Simulation summary

orthorhombic Zr₂Si₃Ge (Amm2) was studied in DFT-PBEsol, where its DOS within ~0.2 eV of EF equals 0.232 states/eV per atom.

D03 Mg3Y (Fm-3m) was studied in r2SCAN-L, where its DOS within ~0.2 eV of EF equals 0.442 states/eV per atom and its average band velocity magnitude at EF equals 6.449 10⁵ m/s.

Within HSE06+D3(BJ), 2H-tantalum disulphide (under uniaxial strain of +2.4% in the [11̄00] direction, other dimensions fixed) is found to have a DOS within ~0.2 eV of EF of 0.618 states/eV per atom, an energy relative to the unstrained structure of 7.253 meV/atom and a σ_uniaxial (tensile > 0) of 5.199 GPa.

hexagonal Cu₃Al₅ (P6̄m2) (lattice fixed to that of Ag₃Al₅) was studied in rSCAN, where its DOS within ~0.2 eV of EF equals 0.325 states/eV per atom.

Within HISS+SOC, IrNi (R-3m) is found to have a DOS within ~0.2 eV of EF of 0.700 states/eV per atom and an average band velocity magnitude at EF of 5.704 10⁵ m/s.

tetragonal BaMg₂AgGa (I4mm) (lattice fixed to that of BaMg₂InGa) was studied in r2SCAN+D3(BJ)-ATM, where its DOS within ~0.2 eV of EF equals 0.791 states/eV per atom.

Within DFT (r2SCAN), orthorhombic TaW₃Ru₂ (Cmmm) (lattice fixed to that of TaW₃Ag₂) is found to have a DOS within ~0.2 eV of EF of 1.209 states/eV per atom, an unscreened plasma energy averaged over polarisation directions of 5.410 eV and a (ρλ)_avg over directions of 7.682 10⁻¹⁶ Ω m².

Within hybrid DFT (HSE06), a (101)-oriented slab of Pt₄AgCu₅ (approximately 8 Å in thickness, {501}-oriented in the parent tetragonal frame, nickel in place of the outermost copper) is found to have a DOS within ~0.2 eV of EF of 0.360 states/eV per atom, a spin polarization ratio near the Fermi energy of -3.00 % and a largest on-site spin moment of 1.031 μ_B.

TbRu2P2 (I4/mmm) was studied in hybrid DFT (HSE06), where its DOS within ~0.2 eV of EF equals 0.274 states/eV per atom, its spin polarization ratio near the Fermi energy equals 1.88 % and its largest on-site spin moment equals 6.062 μ_B.

cubic HfCu₂In (Fm3̄m) was studied in DFT (r2SCAN), where its DOS within ~0.2 eV of EF equals 0.302 states/eV per atom, its average band velocity magnitude at EF equals 7.796 10⁵ m/s, its unscreened plasma energy averaged over polarisation directions equals 5.603 eV and its (ρλ)_avg over directions equals 12.49 10⁻¹⁶ Ω m².

Within DFT (LDA), tetragonal IrPt₂Sn (P4/mmm) is found to have a DOS within ~0.2 eV of EF of 0.536 states/eV per atom and an average band velocity magnitude at EF of 3.488 10⁵ m/s.

Mg5Co (P4/mmm) was studied in DFT (LDA), where its DOS within ~0.2 eV of EF equals 0.508 states/eV per atom.

TiFe2Ga (Fm-3m) (+1.5% biaxial strain in the (001) plane) was studied in MS1 (remark: doubtful: the cells may differ in a second way, such as a distortion that only some of them made, so their differences needn't come from the stated change), where its DOS within ~0.2 eV of EF equals 0.276 states/eV per atom.

tetragonal MgSc₅Ni₄ (P4/mmm) was studied in HISS, where its DOS within ~0.2 eV of EF equals 0.485 states/eV per atom.

Within DFT (r2SCAN), hexagonal In₃NiAl₃Ge₂ (P6̄2m) is found to have a DOS within ~0.2 eV of EF of 0.325 states/eV per atom.

orthorhombic PtAl (Pmmn) was studied in DFT (LDA), where its DOS within ~0.2 eV of EF equals 0.411 states/eV per atom and its average band velocity magnitude at EF equals 6.268 10⁵ m/s.

Within vdW-DF-cx, rhombohedral Pb₃SiGe₄ (R3m) (lattice fixed to that of Sn₃SiGe₄) is found to have a DOS within ~0.2 eV of EF of 0.258 states/eV per atom.

rhombohedral Cu₂SnSb (R3m) was studied in r2SCAN+SOC, where its DOS within ~0.2 eV of EF equals 0.400 states/eV per atom and its average band velocity magnitude at EF equals 9.372 10⁵ m/s.

Within hybrid DFT (HSE06), monoclinic TaTiGe₂Si₂ (C2) is found to have a DOS within ~0.2 eV of EF of 0.224 states/eV per atom.

Within MS2, rhombohedral V₂IrC (R3m) is found to have a DOS within ~0.2 eV of EF of 0.464 states/eV per atom and an average band velocity magnitude at EF of 3.247 10⁵ m/s.

Mg2Ag3Cd3 (P-6m2) (+1.6% uniaxial strain along [1-100]) was studied in DFT-PBEsol, where its DOS within ~0.2 eV of EF equals 0.303 states/eV per atom, its energy relative to the unstrained structure equals 1.277 meV/atom and its σ_uniaxial (tensile > 0) equals 1.449 GPa.

Fe4Co5 (I4/mmm) (on the lattice of Fe4Pd5) was studied in rVV10, where its DOS within ~0.2 eV of EF equals 0.951 states/eV per atom, its spin polarization ratio near the Fermi energy equals -64.92 % and its largest on-site spin moment equals 2.783 μ_B.

Within DFT (r2SCAN), trigonal Y₂ZnAl₃ (P3m1) (lattice fixed to that of Y₂ZnGa₃) is found to have a DOS within ~0.2 eV of EF of 0.470 states/eV per atom, an unscreened plasma energy averaged over polarisation directions of 4.225 eV, an ab-plane unscreened plasma frequency of 4.148 eV, an ωp ∥ c of 4.375 eV, a (ρλ)_avg over directions of 15.61 10⁻¹⁶ Ω m² and a basal-plane ρλ of 16.57 10⁻¹⁶ Ω m².

tetragonal MnSn₂ (manganese distannide) (I4/mmm) was studied in DFT (LDA) (remark: not the ground state), where its DOS within ~0.2 eV of EF equals 0.901 states/eV per atom, its average band velocity magnitude at EF equals 4.415 10⁵ m/s, its spin polarization ratio near the Fermi energy equals -41.93 % and its largest on-site spin moment equals 3.100 μ_B. In experiments on MnSn2 (I4/mcm), the ordered moment is 2.33 μB (for Mn).